Compound & Symmetry & Case & Functional & Remark & Reciprocal of the direction-averaged inverse hole effective mass [m₀] \\
\hline
cesium silver rhodium chloride (Cs$_2$AgRhCl$_6$) & P$\bar{3}$m1 & - & r2SCAN+D3(BJ)+SOC & - & 3.157 \\
Mg$_3$Al$_3$Si$_2$TaO$_{14}$ & P321 & - & GGA-PBEsol & doubtful & 5.289 \\
Ti$_2$F$_3$I$_3$ & Amm2 & - & r2SCAN+D3(BJ) & doubtful & 1.930 \\
ordered W$_{0.5}$Mo$_{0.5}$S$_{0.5}$Se$_{1.5}$ & P2$_1$/m & - & vdW-DF2 & - & 1.029 \\
Mg6SSeTe4 & P3m1 & - & PBEsol+D3 & - & 0.550 \\
NaYSeTe & I2$_1$2$_1$2$_1$ & - & GGA-PBEsol & doubtful & 0.576 \\
Au$_3$Al$_3$Se$_5$S & Cm & - & GGA-PBEsol & doubtful & 0.514 \\
MgHg3S4 & I-42m & - & WC & - & 0.164 \\
sodium lithium magnesium telluride (NaLiMgTe$_2$) & P3m1 & - & vdW-DF2 & - & 0.676 \\
La$_2$AgP$_2$O & C2/m & - & r²SCAN & - & 0.489 \\
indium scandium zinc oxide (InScZnO$_4$) & R3m & (0001) biaxial strain, ε = -2% & r²SCAN & doubtful & 1.615 \\
C$_{34}$H$_{20}$F$_4$O$_2$ & P$\bar{1}$ & under 1.5 GPa pressure & HISS & doubtful & 1.683 \\